First-principles data

When X2-Lu2SiO5 (C2/c) is calculated with DFT (r2SCAN), the axial thermal expansivity (1/a)(da/dT) at 300 K is -0.4 10⁻⁶/K, the thermal expansion coefficient along the b axis at 300 K is 5.0 10⁻⁶/K and the lattice thermal expansion coefficient (1/c)(dc/dT) at 300 K is 10.2 10⁻⁶/K.
We ran DFT (r2SCAN) on Mn2RuSi (F-43m) and found that its avg. Bader charge (Mn) is 0.50 e, its avg. Bader charge (Ru) is -0.94 e and its avg. Bader charge (Si) is -0.07 e.
We ran r²SCAN+rVV10 with HSE06 band edges on a film of TiO₂(110) [P4₂/mnm] on Te₂O₅(001), lattice match 2 and found that its valence band offset ΔE_v (positive if lower in Te₂O₅) is 0.521 eV and its conduction band offset ΔE_c (positive if lower in Te₂O₅) is 0.561 eV.
We ran r²SCAN+rVV10 on SnCa₃Te₄ (No. 123) and found that its enthalpy of formation is -1.50 eV per atom.
When MgRbSbI₆ (No. 149) is calculated with r²SCAN+D3(BJ)-ATM, the softest optical mode frequency at q = 0 (negative if unstable) is 21.74 cm^-1, the orientationally averaged electronic relative permittivity ε_r,∞ is 4.163, the polarization-averaged long-wavelength refractive index is 2.040 and the extraordinary minus ordinary refractive index is -0.248.
When ordered ZrSnS₃.₅Se₀.₅ (No. 8) is calculated with MACE-MPA-0 (machine-learned potential), the softest optical mode frequency at q = 0 (negative if unstable) is 48.22 cm^-1.
When hole transport in Na₂SrMgP₂O₈ (No. 15) is calculated with r²SCAN + spin-orbit coupling (remark: The holes are so heavy that they may hop rather than move in bands, which the calculation assumes), the maximum power factor per unit relaxation time (PF/τ) at 900 K is 17 ×10¹⁰ W/(m K² s).
When Ti₂Fr₂O₅ (No. 12) is calculated with r²SCAN+U, the electric field gradient V_zz at Fr is 20.9 ×10²¹ V/m², the electric field gradient asymmetry η at the francium nucleus is 0.82, the electric field gradient V_zz at Ti is -1.92 ×10²¹ V/m², the electric field gradient asymmetry η at the titanium nucleus is 0.84, the magnitude of the Ti quadrupole coupling constant is 11.4 MHz and the frequency of the uppermost Ti NQR line is 2.27 MHz.